Calculated properties

| Crystal | Space group | Case | Method | Remark | Result |
|---|---|---|---|---|---|
| Ba4OBr6 | P63mc | - | r²SCAN+rVV10 | - | average on-site force constant of Ba 78 N/m; average on-site force constant of O 91 N/m; average on-site force constant of Br 42 N/m |
| rocksalt MgO | - | V_O-Ga_Mg complex | PBE0 | - | pair binding energy ((Ga_Mg–V_O)^{•••} formed from Ga_Mg^{•} + V_O^{••}, positive if bound) -0.74 eV; pair binding energy ((Ga_Mg–V_O)^{••} formed from Ga_Mg^{•} + V_O^{•}, positive if bound) -0.29 eV; pair binding energy ((Ga_Mg–V_O)^{•} formed from Ga_Mg^{•} + V_O^{×}, positive if bound) 0.78 eV; pair binding energy ((Ga_Mg–V_O)^{×} formed from Ga_Mg^{×} + V_O^{×}, positive if bound) 1.18 eV; pair binding energy ((Ga_Mg–V_O)′ formed from Ga_Mg′ + V_O^{×}, positive if bound) 0.77 eV |
| AlRh5Sc6 | No. 71 | - | r2SCAN | - | ε″ (interband, 3 eV) 8.8; ε″ (interband, 5 eV) 12 |
| WThB4 | No. 65 | - | r2SCAN | - | average Bader charge of Th 1.86 e; average Bader charge of W 0.72 e; average Bader charge of B -0.64 e |
| HfIn6 | Fm-3m | - | MACE-MPA-0 (machine-learned potential) | without LO-TO splitting | highest-frequency Γ mode without LO–TO splitting 155 cm-1 |
| SnNbS3Se | No. 156 | As_S (site 6 of 6), sublattice concentration 1/18 | SevenNet-0 (machine-learned potential) | doubtful: it includes the strain energy of another functional's geometry | energy of substitution 1.05 eV |
| C17H15NS | No. 4 | - | r²SCAN+rVV10 | - | conduction-band effective mass 14.00 m_e |
| Ti3Bi6TeO18 | No. 1 | hole carriers | r²SCAN with spin–orbit coupling | The holes are so heavy that they may hop rather than move in bands, which the calculation assumes | Seebeck coefficient at 600 K and a carrier concentration of 1e+18 cm⁻³ 793 μV K⁻¹; Seebeck coefficient at 600 K and a carrier concentration of 1e+19 cm⁻³ 595 μV K⁻¹; Seebeck coefficient at 600 K and a carrier concentration of 1e+20 cm⁻³ 396 μV K⁻¹; Seebeck coefficient at 600 K and a carrier concentration of 1e+21 cm⁻³ 195 μV K⁻¹ |
| BaLiSb | No. 194 | at T = 600 K | r²SCAN+rVV10 | - | 50% quantile of the κL-weighted phonon frequency distribution for a 100 nm grain size 54 cm-1; 90% quantile of the κL-weighted phonon frequency distribution for a 100 nm grain size 87 cm-1 |
| CuAgS | No. 62 | V_Ag, growth conditions giving the lowest defect formation energy | r²SCAN with HSE06 band edges | - | defect formation energy with EF halfway between the VBM and CBM 0.07 eV |
| BiPd2Sc2 | No. 127 | - | r2SCAN | - | avg. Bader vol. (Sc) 11.3 Å³; avg. Bader vol. (Pd) 23.6 Å³; avg. Bader vol. (Bi) 29.1 Å³ |
| Li3NbO4 | P2/c | Mn on Li's site, site 2f at 0.5 0.87 0.25, in the growth that favours it most | r²SCAN with HSE06 band edges | further charges may be stable | formation energy (charge +3, Fermi level at VBM) -8.89 eV; formation energy (charge +2, Fermi level at VBM) -6.37 eV; formation energy (charge +1, Fermi level at VBM) -3.33 eV |